Computed values

Na2FeAlSi4O12 in C2 was studied in r2SCAN+U, where its unit cell volume (40 atoms) equals 416.4 Å³. Within DFT-r2SCAN, TaSeS2 in No. 62 is found to have a volume of the conventional unit cell of 362.2 Å³ and a number of atoms in the cell of 16.